Crystal	Symmetry	Theory	Remark	Result
1T-hafnium disulfide	-	rVV10	-	volume of the conventional unit cell (3 atoms) 68.00 Å³
Sn3Ge3N8	Pm	PBEsol	-	volume of the conventional unit cell 199.5 Å³; number of formula units Z 1
alpha-BaZr(PO4)2	C2/m	r²SCAN	-	volume of the conventional unit cell (24 atoms) 360.7 Å³
Hf12InAl3	P4/mmm	r²SCAN	-	volume of the conventional unit cell 327.7 Å³; number of formula units Z 1; volume per atom 20.48 Å³
Fe3Pt2Ni	C2/m	EAM (force field)	-	volume of the conventional unit cell (12 atoms) 144.6 Å³
Cu3Au2	I4/mmm	optB86b-vdW	-	volume of the conventional unit cell (Z = 2) 140.8 Å³
Cu2B2S2TeSe	C2	HSE06	-	volume of the conventional unit cell 265.4 Å³; number of formula units Z 2; volume per atom 16.58 Å³
Hf4N5	I4/m	PBEsol	-	volume of the conventional unit cell (Z = 2) 220.7 Å³
Sr2AsCl	R-3m	PBEsol	-	volume of the conventional unit cell (hexagonal axes) 361.2 Å³; number of atoms in the cell 12
CuGaBr4	P2/m	PBE+D3(BJ)	-	volume of the conventional unit cell (6 atoms) 148.2 Å³
Se8S	P1	MACE-MPA-0+D3(BJ) (machine-learned potential)	doubtful: it relaxed to a cell whose proportions differ from the given one's by over 8%	volume of the conventional unit cell (Z = 1) 255.8 Å³
Bi2CdS4	Fd-3m	r²SCAN	-	volume of the conventional unit cell 1511 Å³; number of atoms in the cell 56; volume per atom 26.99 Å³
Sc3Ag2Zn3	P-62m	PET-OMAD-S (machine-learned potential)	-	volume of the conventional unit cell (8 atoms) 147.2 Å³; volume per atom 18.40 Å³
CuCo2BiO4	C2/m	r²SCAN	-	volume of the conventional unit cell (16 atoms) 180.6 Å³
Mg3CoAu2	P4/mmm	LDA	-	volume of the conventional unit cell (6 atoms) 92.42 Å³
WV3C4	P-6m2	r2SCAN+D3(BJ)-ATM	-	volume of the conventional unit cell (8 atoms) 75.82 Å³; volume per atom 9.477 Å³
Ac5Ni2Pd2In	P4/mbm	r²SCAN	-	volume of the conventional unit cell 555.8 Å³; number of atoms in the cell 20
Nb5W4Mo	P4/mmm	N12	-	volume of the conventional unit cell 165.8 Å³; number of formula units Z 1; volume per atom 16.58 Å³
K5PS4Cl2	Amm2	PBE	-	volume of the conventional unit cell (Z = 2) 771.3 Å³
TiPtSi	P63mc	r2SCAN-L	-	volume of the conventional unit cell 92.80 Å³; number of formula units Z 2
LuYAl2O6	Fm-3m	PBE	-	volume of the conventional unit cell (40 atoms) 401.7 Å³
MgAu2SnTe4	I-4	PBEsol	doubtful: two programs disagree under PBEsol	volume of the conventional unit cell (16 atoms) 516.0 Å³
Sc2Ge2O5	P-3m1	rVV10	-	volume of the conventional unit cell (Z = 1) 120.0 Å³
V	Im-3m	LDA	-	volume of the conventional unit cell 25.18 Å³; number of atoms in the cell 2
Sc6GeS5	C2/m	PBEsol	-	volume of the conventional unit cell 422.0 Å³; number of atoms in the cell 24
La4Bi3	I-43d	PET-OMat-S (machine-learned potential)	-	volume of the conventional unit cell (Z = 4) 967.3 Å³
Ag5ZnAs	P4/mmm	HSE06	-	volume of the conventional unit cell (7 atoms) 131.0 Å³
GeCSi8	P1	SevenNet-l3i5 (machine-learned potential)	-	volume of the conventional unit cell (20 atoms) 370.1 Å³
NiGaF5	C222_1	r2SCAN+U	-	volume of the conventional unit cell (Z = 4) 308.6 Å³; volume per atom 11.02 Å³
RhGe2	Pnnm	optPBE-vdW	-	volume of the conventional unit cell (6 atoms) 105.5 Å³
LaC8	P6/mmm	PET-MAD-S 1.6 (machine-learned potential)	-	volume of the conventional unit cell (9 atoms) 101.5 Å³; volume per atom 11.28 Å³
LuYO3	P3m1	PBE	-	volume of the conventional unit cell (5 atoms) 65.63 Å³